Simulation summary

r2SCAN+rVV10 run on C22H12S [P2_1] finished: mean Bader charge (C) = -0.03 e, mean Bader charge (H) = 0.04 e, mean Bader charge (S) = 0.20 e
r2SCAN run on F6 Mg1 Sr2 [P2_1/c] finished: electrons per atom (filled shells, F 2p) = 5.8, band centre from the valence band top (filled shells, F 2p) = -1.03 eV
HSE06 run on C6 Co1 Cs2 K1 N6 [P2_1/c] finished: computed least direct gap = 6.92 eV, computed band gap with spin-orbit coupling = 6.89 eV
r2SCAN+U run on Ba2 O6 Sc1 W1 [C2/m] finished: Curie Weiss temperature = -64 K
r2SCAN run on Zr2GaSb3 [P-4m2] finished: nearest neighbours (Ga–Sb) = 2.78 Å, nearest neighbours (Zr–Sb) = 2.99 Å
HSE06 run on H3 La1 O12 S3 [P6_3] finished: computed least direct gap = 7.69 eV, computed band gap with spin-orbit coupling = 7.59 eV
r2SCAN+U run on GdMn2O5 [Pbam], at 300 K finished: frequency below which heat is carried (50%) = 64 cm-1, frequency below which heat is carried (90%) = 188 cm-1
r2SCAN run on V5CrGa2 [I4/mmm] finished: resistivity times mean free path along worst axis = 70.8 ×10⁻¹⁶ Ω m²
r2SCAN+rVV10 run on Fm-3m Co2MnSi(110) on Pm-3m ErMg(110) finished: work of separation = 3.56 J/m², shortest distance across = 2.71 Å, contact potential = 0.883 eV
r2SCAN run on Al8 Rh1 Y2 [P4/mmm] finished: mean interband ε2 from 800 to 2500 nm = 25
r2SCAN run on Al1 Ba1 Ga2 Zn2 [P-3m1] finished: density = 5.607 g/cm³, mean distance to the nearest neighbour = 2.738 Å, lattice constant a = 4.376 Å, lattice constant c = 7.759 Å, mean distance from the Al site to its 12 nearest neighbours = 2.907 Å
r2SCAN run on Cu1 Hf1 S4 Ti1 [Imma] finished: sizes of spin moments (with spin-orbit coupling, Ti) = 0.56 μB, net spin moment (with spin-orbit coupling) = 0.06 μB per formula unit